- Os2Lu2Si2C (space group C2/m, no. 12): r²SCAN average net Bader charge per Lu atom 1.71 e, average net Bader charge per Os atom -1.26 e, average net Bader charge per Si atom 0.19 e, average net Bader charge per C atom -1.27 e
- HfCaO3 (space group R-3, no. 148): HSE theoretical direct gap Eg^dir 6.74 eV
- Ga2Ir2Sc (space group P4/mbm, no. 127): r²SCAN number of electrons in occupied 4p states per Ga atom 2.3, EF-referenced center of mass of the occupied Ga 4p partial DOS -4.65 eV
- V2CaO6 (space group C2/m, no. 12), temperature: 300: HSE κL along c at 300 K (HSE06, phonon BTE) 3.15 W/(m·K)
- AuSrP (space group Pmmm, no. 47), Te_P center, 25% Te: LAK N(E) within ~0.4 eV of EF 0.292 states/eV per atom
- Sc4Ge2Sb (space group I-42d, no. 122): r²SCAN mean atomic volume 21.2 Å3/atom
- W contact to diamond(001): r²SCAN interface energy E_int 4.43 J/m²
- SnZn2AgSr (space group Imm2, no. 44): r²SCAN ħω_p (intraband, unscreened) 5.30 eV, minimum principal-axis bare plasma energy ħω_p,min 4.73 eV, lowest plasmon excitation energy 11.34 eV, plasmonic figure of merit −ε′/ε″ at 633 nm 0.23, opaque-surface solar absorptance α_sol 40 %, visible transmittance T_vis at a film thickness of 10 nm 29 %